Sc2Ga2SiO8 in C2/m by PBEsol -> cell volume (26 atoms) 300.5 Å³, volume per atom 11.56 Å³
AgCuAl2Se4 in I-42m by PET-MAD-S 1.6+D3(BJ) (machine-learned potential) -> conventional cell volume 362.0 Å³, number of atoms in the cell 16
AgCdVSO3 in P1 by r2SCAN -> volume of the conventional unit cell 125.7 Å³, number of formula units Z 1
rhombohedral lanthanum aluminate in R-3c by LDA -> cell volume V (hexagonal axes, Z = 6) 316.6 Å³, volume per atom 10.55 Å³
SbSO in I4/mmm by r2SCAN -> volume of the conventional unit cell (Z = 4) 208.3 Å³
ordered CsSr0.5Ca0.5I3 in P2_1/c by r2SCAN -> unit cell volume (20 atoms) 965.8 Å³, volume per atom 48.29 Å³
angelellite (Fe4O3(AsO4)2) by r²SCAN+U -> unit cell volume (17 atoms) 191.1 Å³
Cr2PdTe6 in P-31m by PBEsol -> volume of the conventional unit cell (Z = 1) 218.5 Å³